Computed values

At the r²SCAN+rVV10 level, the rhombohedral NiS (11-20)/tetragonal CrO2 (100) interface shows a work of separation of 0.90 J/m², a shortest distance across of 1.58 Å and a contact potential of -1.12 eV.

At the r2SCAN level, Cs2Ga2O7Sb2 (P-3m1) shows an energy above hull of 0.0 meV/atom, a cohesive energy of 4.31 eV/atom, a density of 4.74 g/cm³ and a formation energy with spin-orbit coupling of -1.842 eV/atom.

At the r2SCAN level, Ca10Pt7Si3 (P6_3/mcm) shows a colour CIELAB (L*) of 80, a colour CIELAB (a*) of -2, a colour CIELAB (b*) of 18 and a colour CIELAB (C*) of 18.

According to r2SCAN, Os2Si2Tm (I4/mmm) has a states at the Fermi level per eV per atom of its element (Tm 5d) of 0.58, a states at the Fermi level per eV per atom of its element (Os 5d) of 0.71 and a states at the Fermi level per eV per atom of its element (Si 3p) of 0.15.